## Rh3Th7 [P6_3mc]
B3LYP results
volume of the conventional unit cell (20 atoms): 576.2 Å³

## Bi2Te2O7 [C2/m]
MACE-MPA-0 (machine-learned potential) results
volume of the unit cell (22 atoms): 385.0 Å³

## Al2LuYO6 [R-3]
mBEEF results
unit cell volume (hexagonal axes, 30 atoms): 372.9 Å³
volume per atom: 12.43 Å³

## NbTa3TiC4 [Cm]
PET-OMat-S (machine-learned potential) results
conventional cell volume (Z = 2): 220.8 Å³

## PbLi2GeS4 [I-42m]
optB88-vdW results
unit-cell volume: 337.8 Å³
number of formula units Z: 2

## YNaFr2Cl6 [Fm-3m]
r2SCAN+rVV10 results
volume of the conventional unit cell (Z = 4): 1226 Å³

## C6H6CuN8O4 [P2_1/c]
r2SCAN+rVV10 results
volume of the conventional unit cell (Z = 2): 492.5 Å³

## Hf2SnSr3O9 [Cmmm]
DFT-PBEsol results
unit-cell volume (Z = 2): 408.8 Å³

## Al3PAs2 [P-3m1]
rMS-RPBEl results
volume of the unit cell: 105.9 Å³
number of atoms in the cell: 6

## NiCo2 [I4/mmm]
DFT-r2SCAN results
unit-cell volume: 64.18 Å³
number of formula units Z: 2
volume per atom: 10.70 Å³

## SnCoMg2 [P6_3/mmc]
DFT-r2SCAN results
volume of the conventional unit cell: 144.2 Å³
number of formula units Z: 2

## Na2KPS4 [I-42m]
DFT-PBE results
volume of the conventional unit cell (16 atoms): 412.8 Å³
volume per atom: 25.80 Å³

## Pb2NaSbS4 [C2]
r2SCAN+rVV10 results
cell volume V: 395.5 Å³
number of formula units Z: 2

## SnCu2 [Fm-3m]
WC results
unit cell volume (Z = 4): 217.8 Å³
volume per atom: 18.15 Å³

## gallium dichloride [Pnna]
PET-OMat-S (machine-learned potential) results
conventional cell volume (24 atoms): 759.9 Å³

## thiospinel Ni2CuS4
DFT-r2SCAN results
cell volume (56 atoms): 869.7 Å³

## AlGa2InO6 [R3]
DFT-PBEsol results
unit cell volume (hexagonal axes): 305.6 Å³
number of atoms in the cell: 30

## Ga2In2P3Sb [Amm2]
DFT (LDA) results
unit cell volume: 386.6 Å³
number of formula units Z: 2
volume per atom: 24.16 Å³

## GaHfNi2 [Fm-3m]
PBE0 results
unit cell volume: 220.3 Å³
number of formula units Z: 4

## GaHg2CuTe4 [Cm]
HISS results
unit-cell volume: 493.4 Å³
number of atoms in the cell: 16

## CaP4 [P2_1/c]
DFT-r2SCAN results
unit cell volume: 231.4 Å³
number of formula units Z: 2
volume per atom: 23.14 Å³

## Mg2BN2Br [C2/m]
DFT-r2SCAN results
cell volume (Z = 2): 208.4 Å³
volume per atom: 17.37 Å³

## Ca6Si2NF [Fm-3m]
DFT-HSE06 results
cell volume: 873.4 Å³
number of atoms in the cell: 40

## ordered NiGe0.5Si0.5 [Pmn2_1]
PW91 results
volume of the conventional unit cell (8 atoms): 104.8 Å³
volume per atom: 13.11 Å³